CsNa$_{2}$Bi (Pmmn, orthorhombic), at 6 GPa by DFT-r2SCAN (remark: doubtful: the result may have an error that comes from the set-up or the analysis) -> lowest optical phonon at the zone centre (negative if imaginary) 82.56 cm⁻¹
CsBe$_{4}$P$_{3}$ (P4/mmm, tetragonal) by DFT (LDA) (remark: doubtful) -> mean electronic relative permittivity 8.419, long-wavelength refractive index (mean over directions) 2.902